{"formula": "CoGe", "sg": "Pnma, orthorhombic", "xc": "r2SCAN+U and PBEsol+U", "highest LO frequency of the IR-active modes [cm⁻¹]": 307}